First-principles data

Task: estimate the HSE result for orthorhombic PF3 (space group Pnma, No. 62).
Answer: computed band gap 7.3 eV